First-principles data

Within r2SCAN meta-GGA, Ba2Au3Sn5 [C2/c, monoclinic] is found to have a unit cell volume of 1095 Å³, a number of formula units Z of 4 and a volume per atom of 27.37 Å³.
Within SevenNet-l3i5 (machine-learned potential), PbTaCSn [P3m1] is found to have a unit cell volume of 169.6 Å³ and a number of atoms in the cell of 8.
Hf2TiIr5B2 [P4/mbm, tetragonal] was studied in DFT (PBE), where its unit cell volume equals 281.6 Å³ and its number of formula units Z equals 2.
Within PBE+D3(BJ), NbW3S7Se [Cm, monoclinic] is found to have a unit cell volume of 430.6 Å³ and a number of formula units Z of 2.